First-principles data

formula  symmetry  case  theory  remark  result
tetragonal Ag5InF8 (silver indium fluoride)  I-4  neutral O interstitial (O_i), 28-atom cell  PBEsol+SOC  -  total magnetic moment per cell 2.028 Bohr magnetons; maximum local spin moment 0.659 Bohr magnetons; magnitude of the largest atomic orbital magnetic moment 0.065 Bohr magnetons
rhombohedral MgHg2ZnS4 (magnesium mercury zinc sulfide)  R3m  Au on the Zn site (Au_Zn), 1 in 4  DFT (LDA)  doubtful: the moment doesn't fit the electron count, so bands are partly filled on this k-mesh  total magnetic moment per cell 0.555 Bohr magnetons; maximum local spin moment 0.141 Bohr magnetons
orthorhombic NaCaClBr2  Cmcm  Te on the Br site (Te_Br), 1 in 12  WC  -  total magnetic moment per cell 1 Bohr magnetons; maximum local spin moment 0.740 Bohr magnetons
orthorhombic Ag3TaSe2Te2  Cmm2  neutral native Ta interstitial (Ta_i), 32-atom cell  DFT-PBEsol  -  total magnetic moment per cell 3 Bohr magnetons; maximum local spin moment 0.869 Bohr magnetons
ST12 germanium  -  substitutional Re (Re_Ge) (site 1 of 2), 1 in 48  DFT-PBEsol  doubtful: the moment doesn't fit the electron count, so bands are partly filled on this k-mesh  total magnetic moment per cell 0.756 Bohr magnetons; maximum local spin moment 0.460 Bohr magnetons
monoclinic ZrSSe  Pm  Nb on the Zr site (Nb_Zr) (next to 4 S and 2 Se), 1 in 8  r2SCAN+D3(BJ)  doubtful  total magnetic moment per cell 1 Bohr magnetons; maximum local spin moment 0.568 Bohr magnetons
zinc aluminate spinel  -  Se on the Al site (Se_Al), 1 in 16  DFT-PBEsol  -  total magnetic moment per cell 1 Bohr magnetons; maximum local spin moment 0.348 Bohr magnetons
rocksalt sodium hydride  -  neutral H vacancy (V_H), 54-atom cell  DFT-r2SCAN  -  total magnetic moment per cell 1 Bohr magnetons; maximum local spin moment 0.015 Bohr magnetons
tetragonal intermetallic Fe2Pt9Ag  P4/mmm  neutral Ag vacancy (V_Ag), 48-atom cell  DFT-r2SCAN  doubtful  total magnetic moment per cell 37.71 Bohr magnetons
stannite Cu2ZnSiTe4  -  Zr on the Zn site (Zr_Zn), 1 in 5  DFT (LDA)  doubtful  total magnetic moment per cell 0.223 Bohr magnetons; maximum local spin moment 0.096 Bohr magnetons
monoclinic Pb3Zr2TiO9 (lead zirconium titanium oxide)  Cm  Bi on the Zr site (Bi_Zr), 1 in 6  DFT-PBEsol  -  total magnetic moment per cell 1 Bohr magnetons; maximum local spin moment 0.159 Bohr magnetons
hexagonal BaNiO3 (barium nickel trioxide)  P6_3mc  W on the Ni site (W_Ni), 1 in 6  BEEF-vdW  -  total magnetic moment per cell 1.999 Bohr magnetons; maximum local spin moment 1.359 Bohr magnetons